Calculated properties

## KHoS2(10-14)/indium phosphide (110) interface
r²SCAN+rVV10 with HSE06 band edges results
remark: 4f levels left out
valence band step from InP to KHoS2: -0.743 eV
conduction band step from InP to KHoS2: 1.05 eV

## Ga4HgP4Se (R3m, no. 160), (11-20) face, 7.8 Å thick layer
HISS+SOC results
calculated band-gap energy: 2.35 eV

## F-43m GaP(100) on Fm-3m HoN(100)
r²SCAN+rVV10 with HSE06 band edges results
remark: 4f levels left out
valence band step from HoN to GaP: 0.519 eV
conduction band step from HoN to GaP: 1.90 eV

## corundum aluminum(III) oxide, Ru(i) diffusion, q = +2
r2SCAN results
remark: At the highest saddle the closed shell isn't the lowest electronic state; this method missed its lab check
Em along [0 0 1]: 4.76 eV

## ordered Sn0.5Ge0.5Te (R3m, no. 160), Te-on-Sn antisite defect (TeSn), under the most favorable growth conditions for the defect
r²SCAN+rVV10 with HSE06 band edges results
remark: further charges may be stable
energy of formation for net charge 0 with the electron chemical potential at the VBM: 0.17 eV

## Li2O (P-62m)
r2SCAN results
magnetization M: 0.00 μB/atom

## ordered In0.25Ga0.75Te0.5S0.5 (P3m1, no. 156), shear strain of +1.12% between the [1-100] and [11-20] directions
PET-MAD-S 1.6+D3(BJ) (machine-learned potential) results
lowest Γ-point phonon frequency excluding acoustic modes (imaginary reported as negative): 20.88 cm^-1

## PuNa2K3O6 (C2/m, no. 12)
r2SCAN results
electron density-of-states effective mass: 8.0 m₀
Nc at 300 K: 5.7e+20 cm^-3
energy of the next same-spin conduction band above the lowest conduction band: 0.00 eV
separation between the spin-up and spin-down conduction band minima: 0.18 eV
mh*: 6.4 m₀
hole DOS effective mass: 6.3 m₀

## CoHoC2 (Amm2, no. 38)
r2SCAN results
DOS(EF): 0.35 per eV per atom

## RhNiMg2 (Fm-3m, no. 225)
r2SCAN results
average Bader volume of Mg: 5.2 Å3
average Bader volume of Ni: 19.6 Å3
average Bader volume of Rh: 26.8 Å3

## Ni4La5 (C2/m, no. 12)
r2SCAN results
DOS(EF): 0.95 per eV per atom

## IrPS (P213, no. 198)
HSE06 results
lowest Γ-point phonon frequency excluding acoustic modes (imaginary reported as negative): 143.3 cm^-1